GGA-PBEsol run on Hg3ZnSe2Te2 [Cm] finished: unit cell volume (16 atoms) = 477.0 Å³
LDA run on Ta₂NbRe [Fm3̄m] finished: unit cell volume = 262.0 Å³, number of formula units Z = 4